First-principles data

sodium manganese chromium selenide (Na₃MnCr₂Se₆) in C2/m, no. 12
functional: DFT (r2SCAN)
E_form: -1.06 eV/atom

Y4Se3STe2 in C2
functional: DFT (r2SCAN)
E_form: -2.08 eV/atom

BaCu4P2 in Cmmm
functional: DFT (r2SCAN)
E_form: -0.49 eV/atom

CaGeBr₆ in Fm3̄m, no. 225
functional: PET-MAD-S 1.6 (machine-learned potential)
E_form: -1.08 eV/atom

La₄AuSeS₂ in P2/m, no. 10
functional: r2SCAN+rVV10
E_form: -1.97 eV/atom

Cs2KTlAs2 in Ibam
functional: r2SCAN+rVV10
E_form: -0.52 eV/atom

silver copper uranium chloride (Ag₂CuUCl₈) in P2/m, no. 10
functional: r2SCAN+rVV10
E_form: -1.30 eV/atom

copper indium gallium telluride (Cu₂InGaTe₄) in I4̄, no. 82
functional: PET-OMat-S (machine-learned potential)
E_form: -0.28 eV/atom

Rh-Zn compound RhZn₇ in Fm3̄m, no. 225
functional: DFT (r2SCAN)
E_form: -0.18 eV/atom

copper mercury aluminum oxide (CuHg₃AlO₅) in P2₁, no. 4
functional: r2SCAN+rVV10
E_form: -1.20 eV/atom

In2SnSe in I-42d
functional: DFT (r2SCAN)
E_form: -0.31 eV/atom

strontium rhodium silicide (SrRhSi₃) in I4mm, no. 107
functional: DFT (r2SCAN)
E_form: -0.62 eV/atom